| Crystal | Symmetry | Case | Method | Smallest direct quasiparticle gap from G0W0 on top of r2SCAN [eV] | Energy of the minimum direct gap above Eg in r²SCAN-based G₀W₀ [eV] |
|---|---|---|---|---|---|
| ZnBe2Te3 | Cc | start: r²SCAN | G0W0 from r²SCAN | 3.47 | 0.35 |
| Ca9SiSb2N2 | P-3m1 | start: r²SCAN | G0W0 from r²SCAN | 1.32 | 0.43 |